Computed values

SrOsO$_3$ (C2/m)
functional: r2SCAN meta-GGA
electric field gradient (EFG) V$_{zz}$ at strontium nuclei: 1.07 ×10²¹ V/m²
quadrupole asymmetry parameter for strontium: 0.55
size of the Sr NMR quadrupolar coupling C$_Q$: 7.87 MHz
highest-frequency Sr NQR line: 1.28 MHz

Pd$_5$InP (P4/mmm), n-type conduction
functional: r2SCAN + SOC
remark: The undoped crystal's own electrons and holes change the coefficient by 10 μV/K or more up to 10²¹ per cm³ at 300 K, up to 10²¹ at 600 K and up to 10²¹ at 900 K, and the second set's often at heavier doping and lower temperature too. Those values hang on the overlap, and on giving electrons and holes the same relaxation time. r2SCAN can close a real gap
Seebeck coefficient at 600 K and a carrier concentration of 1e+18 cm⁻³: -3 μV/K
Seebeck coefficient at 600 K and a carrier concentration of 1e+19 cm⁻³: -3 μV/K
Seebeck coefficient at 600 K and a carrier concentration of 1e+20 cm⁻³: -3 μV/K
Seebeck coefficient at 600 K and a carrier concentration of 1e+21 cm⁻³: -5 μV/K

Pt$_2$Cu$_2$ZnGa$_2$ (C2/m)
functional: r2SCAN meta-GGA
ΔE$_f$: -0.40 eV atom⁻¹

InF (Pnma)
functional: r2SCAN+rVV10
imaginary part of the interband dielectric function at 3 eV: 11
imaginary part of the interband dielectric function at 5 eV: 2.5

Ca$_4$HfTa$_3$N$_8$ (R$\bar{3}$m)
functional: r2SCAN meta-GGA
g(E$_F$): 0.26 per eV per atom

NaIn(TeO$_3$)$_2$ (Pbca)
functional: r2SCAN+rVV10
ΔE$_f$: -1.51 eV atom⁻¹

RbCuHg$_2$I$_6$ (P1)
functional: r2SCAN+rVV10
per-atom electron population of the occupied Rb(4p) states: 6.0
Rb 4p-band center vs. VBM (occupied states): -10.85 eV
per-atom electron population of the occupied Cu(3d) states: 9.8
Cu 3d-band center vs. VBM (occupied states): -0.97 eV
per-atom electron population of the occupied Hg(5d) states: 10
Hg 5d-band center vs. VBM (occupied states): -6.93 eV

HfZr$_3$Mo$_2$Si$_4$ (Amm2)
functional: HSE12
D(E) averaged from about 0.2 eV below to about 0.2 eV above E$_F$: 0.240 states/eV per atom

Ni$_2$Si (P$\bar{6}$2m)
functional: r2SCAN meta-GGA
median phonon energy weighted by contribution to the resistivity at 77 K: 17 meV

LiZnSCl (R3m)
functional: r2SCAN meta-GGA
magnetic moment: 0.00 μ_B/atom

Hf3NiCu2 (Cmmm)
functional: r2SCAN meta-GGA
spectral width of the indefinite-permittivity range: 0.00 eV
average imaginary part of the interband relative permittivity (800–2500 nm): 35

Ca$_3$B$_2$N$_4$ (Pnnm), $\mathrm{Pm_{Ca}}$, site at 0 0 0, multiplicity 2, Wyckoff letter a
functional: r2SCAN with HSE06 band edges
remark: further charges may be stable
luminescence band width at room temperature for capture of a hole by the defect with charge 0: 0.54 eV

Ba$_3$AgSbO$_6$ (R$\bar{3}$c), calculated at 300 K
functional: r2SCAN meta-GGA
lattice thermal conductivity along the a axis: 1.6 W/m-K
lattice contribution to the b-axis thermal conductivity: 1.6 W/m-K
lattice thermal conductivity along the c axis: 2.5 W/m-K

Ga$_3$Ge (Pm$\bar{3}$m)
functional: r2SCAN meta-GGA
ΔE$_f$: 0.25 eV atom⁻¹

MgZn5S4Se2 (P3m1), at 4 GPa
functional: HSE06 hybrid DFT
volumetric change: -5.380 %

SrSnSe$_2$ (P2$_1$/c), 119Sn Mössbauer parameters
functional: r2SCAN+rVV10
Sn Mössbauer shift δ (w.r.t. CaSnO$_3$ or SnO$_2$): 3.24 mm/s
Sn quadrupole splitting: 0.91 mm/s
electric field gradient (EFG) V$_{zz}$ at tin nuclei: -10.9 ×10²¹ V/m²
quadrupole asymmetry parameter for tin: 0.23

Cs$_3$Na$_2$I$_3$Br$_2$ (I4/mmm)
functional: r2SCAN+rVV10 shifted to the HSE06 gap
absorption threshold for vertical transitions at α = 1 μm⁻¹: 4.88 eV
computed absorption onset energy minus bandgap: 0.24 eV
absorption threshold for vertical transitions at α = 10 μm⁻¹: 5.62 eV
absorption coefficient at 589 nm from direct transitions: 0.00 per μm
theoretical maximum power conversion efficiency of a 0.5 μm thick solar cell from direct absorption: 0.0 %

Ni5Pt6Sn (Immm)
functional: r2SCAN meta-GGA
magnetic moment: 0.48 μ_B/atom

BaCa$_2$MnSe$_4$ (Cmcm)
functional: r2SCAN+rVV10 and HSE06
remark: has imaginary modes
high-frequency dielectric constant ε$_∞$: 5.22
refractive index (RI): 2.28
birefringence Δn: 0.025
sub-bandgap reflectance: 0.153
optical polarizability: 30.6 Å³ per formula unit
maximum polar-mode LO frequency ω$_{LO}$: 276 cm^-1

GeSi$_3$Te$_4$ (R3m)
functional: r2SCAN+rVV10
magnetic moment: 0.00 μ_B/atom

Sc$_3$Nb$_3$Ru$_{10}$B$_4$ (Amm2), 99Ru Mössbauer parameters
functional: r2SCAN meta-GGA
average Mössbauer isomer shift (IS) referenced to ruthenium metal: -0.13 mm/s

Ce2ZrSe5 (Pnma)
functional: r2SCAN meta-GGA
per-atom electron population of the occupied Ce(5d) states: 1.8
per-atom electron population of the occupied Ce(4f) states: 1.2
Ce 4f-band center vs. VBM (occupied states): -0.31 eV
per-atom electron population of the occupied Zr(4d) states: 2.6
per-atom electron population of the occupied Se(4p) states: 4.6
Se 4p-band center vs. VBM (occupied states): -2.92 eV

C8H10Br2 (C2/c)
functional: r2SCAN+rVV10
average electron effective mass: 2.40 mₑ

Zr$_5$Al$_3$C(10$\bar{1}$0) on a GaAs(110) substrate
functional: r2SCAN+rVV10
smallest cross-interface atomic separation: 2.50 Å
dipole-induced potential shift at the interface: 0.225 eV

CsRbPaBr$_6$ (P$\bar{3}$1c)
functional: HSE06 hybrid DFT
computed band-gap energy: 3.38 eV

Sc$_3$ZrRu (C2/m)
functional: r2SCAN meta-GGA
bulk elastic modulus: 78 GPa

Ni$_5$SiBi (P4/mmm)
functional: r2SCAN meta-GGA
imaginary part of the interband dielectric function at 0.5 eV: 54
imaginary part of the interband dielectric function at 0.75 eV: 74
imaginary part of the interband dielectric function at 1 eV: 49
imaginary part of the interband dielectric function at 1.25 eV: 38
imaginary part of the interband dielectric function at 1.5 eV: 31
imaginary part of the interband dielectric function at 2 eV: 16

Y4Ni2Zn3 (P2/m)
functional: r2SCAN meta-GGA
L* (CIELAB colour): 78
CIE a*: 1
yellowness (b*): 3
chroma C*: 3

CaMg$_2$VF$_8$ (Cmmm)
functional: HSE06 hybrid DFT
computed minimum direct band gap: 3.89 eV

Ti$_2$Co$_3$Ge (P6$_3$/mmc)
functional: r2SCAN meta-GGA
avg. spin mag. moment per Co integration sphere: 0.36 Bohr magnetons

Zn$_2$GaO$_2$N (Cmc2$_1$)
functional: r2SCAN meta-GGA
shear modulus μ: 60.3 GPa
modulus of elasticity: 161 GPa
Poisson's ratio (μ): 0.33
calculated density: 5.83 g/cm^3
bulk modulus (K): 160 GPa
elastic anisotropy index Aᵁ: 0.20

Th6Mn23-type Zr6Fe23 (Fm-3m)
functional: r2SCAN + SOC
orbital moment of Zr for a-axis magnetisation: -0.015 Bohr magnetons